Simulation summary

* Al1 In1 S1 Se2 (space group Cc): LDA unit cell volume 498.4 Å³, number of formula units Z 4
* CsAgHg3O4 (space group P-42m): r2SCAN unit cell volume 398.7 Å³, number of formula units Z 2
* C8H2O3Br2 (space group P-1): r²SCAN+rVV10 unit cell volume 405.3 Å³, number of formula units Z 2
* Al4 Pt4 Ta3 V1 (space group P-43m): PET-OMat-S (machine-learned potential) unit cell volume (12 atoms) 218.8 Å³
* As1 I1 Ni2 (space group P-6m2): PBE unit cell volume 72.87 Å³, number of atoms in the cell 4
* Au1 Pd2 (space group C2/c): PET-OMAD-S (machine-learned potential) unit cell volume (Z = 4) 184.3 Å³
* Mo1 N1 Ta1 (space group P4/nmm): PBEsol unit cell volume (Z = 2) 72.82 Å³, volume per atom 12.14 Å³
* N8 Ti7 V1 (space group Fm-3m): r2SCAN unit cell volume 603.5 Å³, number of atoms in the cell 64
* Cu4 In6 Y1 (space group I-42m): r2SCAN unit cell volume 440.9 Å³, number of atoms in the cell 22
* Cu1 Pd4 (space group I4/mmm): r2SCAN unit cell volume (Z = 2) 142.9 Å³, volume per atom 14.29 Å³
* Al3 La1 O12 Sr3 Ta1 (space group Amm2): MACE-MPA-0 (machine-learned potential) unit cell volume (40 atoms) 473.0 Å³, volume per atom 11.82 Å³
* B2 Mn2 Ti1 V1 (space group Fmm2): PBEsol unit cell volume 232.8 Å³, number of atoms in the cell 24, volume per atom 9.700 Å³